r2SCAN+SOC predicts that holes in In2 S1 Se3 Zn1 (No. 1) has a Seebeck coefficient (1e+18 cm⁻³ doping, 300 K) of 469 uV/K, a Seebeck coefficient (1e+19 cm⁻³ doping, 300 K) of 282 uV/K, a Seebeck coefficient (1e+20 cm⁻³ doping, 300 K) of 147 uV/K and a Seebeck coefficient (1e+21 cm⁻³ doping, 300 K) of 57 uV/K.
DFT (r2SCAN) gives Ca2 Ir2 Mn1 (No. 15) a DOS at E<sub>F</sub> with SOC of 0.66 per eV per atom and an E<sub>coh</sub> (SOC) of 4.46 eV atom⁻¹.
DFT (r2SCAN) predicts that Au1 Ga1 Y1 (No. 44) has a free-carrier plasma frequency of 3.97 eV, a root mean square (RMS) electron velocity on the Fermi surface of 6.46 ×10⁵ m/s, a ρλ of 21.4 ×10⁻¹⁶ Ω m², a min. plasma freq. of 3.76 eV, a largest intraband plasma frequency of 4.15 eV and a resistivity scaling figure of merit ρλ for the best axis of 16.2 ×10⁻¹⁶ Ω m².
DFT (r2SCAN) predicts that Nb2V5W2 (P-1) has an avg. Bader vol. (Nb) of 16.9 Å³, an avg. Bader vol. (V) of 12.6 Å³ and an avg. Bader vol. (W) of 19.2 Å³.